Task: estimate the PET-OMAD-S (machine-learned potential) result for BaSb2B2O7 [R32].
Answer: unit cell volume (hexagonal axes) 493.5 Å³ and number of formula units Z 3

Q: What does DFT-r2SCAN give for RhPd2Bi4 [#12]?
A: The unit cell volume is 335.6 Å³ and the number of atoms in the cell is 14.

Task: estimate the r²SCAN+U result for CaYNiTaO6 [#7].
Answer: unit cell volume (Z = 2) 234.2 Å³

Task: estimate the SevenNet-l3i5 (machine-learned potential) result for PtPdSi [#119] (remark: doubtful).
Answer: unit cell volume 94.12 Å³ and number of atoms in the cell 6

Task: estimate the DFT-r2SCAN result for AcGeO2N [#4].
Answer: unit cell volume (Z = 2) 160.7 Å³

Task: estimate the DFT-r2SCAN result for Ta2MoC3 [C2/m].
Answer: unit cell volume 262.1 Å³ and number of atoms in the cell 24

Q: What does SevenNet-l3i5 (machine-learned potential) give for BaAu4ZnIn [I-4m2]?
A: The unit cell volume (14 atoms) is 310.1 Å³.

Q: What does DFT-HSE06 give for Zr3N [P6322]?
A: The unit cell volume is 145.1 Å³ and the number of formula units Z is 2.

Task: estimate the DFT-r2SCAN result for MnGe4 [Fmmm].
Answer: unit cell volume (Z = 4) 356.1 Å³

Q: What does DFT-r2SCAN give for TaAs [P-6m2]?
A: The unit cell volume is 34.74 Å³, the number of formula units Z is 1 and the volume per atom is 17.37 Å³.

Q: What does HISS give for PdPtGe [P63mc]?
A: The unit cell volume is 93.73 Å³, the number of atoms in the cell is 6 and the volume per atom is 15.62 Å³.

Task: estimate the B3LYP result for NbI5 [P-1] (remark: it relaxed far from the starting structure).
Answer: unit cell volume 1776 Å³, number of atoms in the cell 12 and volume per atom 148.0 Å³

Task: estimate the DFT-r2SCAN result for TlInTe2 [R-3m].
Answer: unit cell volume (hexagonal axes) 393.8 Å³ and number of formula units Z 3

Task: estimate the r²SCAN+rVV10 result for C15H13Br2ClN2O3 [#2].
Answer: unit cell volume (72 atoms) 789.1 Å³

Task: estimate the MACE-MPA-0 (machine-learned potential) result for KTlCu2Cl4 [I222].
Answer: unit cell volume (Z = 2) 472.3 Å³

Q: What does PET-OMAD-S (machine-learned potential) give for Cd5STe2Se2 [#1]?
A: The unit cell volume is 296.5 Å³ and the number of atoms in the cell is 10.